Calculated properties

Formula & Symmetry & Functional & Remark & Energy of formation [eV/atom] \\
\hline
Ag$_{5}$Mg$_{2}$Pd & Pbam, orthorhombic & r2SCAN meta-GGA & - & -0.22 \\
BaCa(CO3)2 & P321 & r2SCAN meta-GGA & - & -2.44 \\
Se$_{4}$Sr$_{5}$Te & I4/m, tetragonal & MACE-MPA-0 (machine-learned potential) & - & -2.00 \\
CaSb$_{2}$V & R3m, rhombohedral & optB86b-vdW & doubtful: it includes the strain energy of another functional's geometry & -0.34 \\
NbSi$_{2}$TaW$_{2}$ & Fmm2, orthorhombic & AM05 & - & -0.42 \\
BaCuPd$_{4}$Sb$_{2}$ & R$\bar{3}$m, rhombohedral & r2SCAN meta-GGA & - & -0.52 \\
SSe$_{3}$SnTa & P3m1, trigonal & r2SCAN+D3(BJ) & - & -0.69 \\
AgBr$_{5}$Li$_{4}$ & P3m1, trigonal & r2SCAN+rVV10 & - & -1.45 \\